Simulation summary

Within r2SCAN meta-GGA, Cr2MnFeAl2 [P4mm] is found to have a formation enthalpy of -0.08 eV/atom.